[LDA] WCu4 (space group I4/mmm): conventional cell volume (10 atoms) = 119.4 Å³
[r2SCAN] CaPt2Si (space group I4/mcm): conventional cell volume = 293.0 Å³, number of formula units Z = 4, volume per atom = 18.31 Å³
[r2SCAN] Ba2InO3Cl (space group P4/nmm): conventional cell volume = 270.9 Å³, number of formula units Z = 2
[r2SCAN+rVV10] GaSiSb (space group R-3m): conventional cell volume (hexagonal axes) = 459.5 Å³, number of formula units Z = 6, volume per atom = 25.53 Å³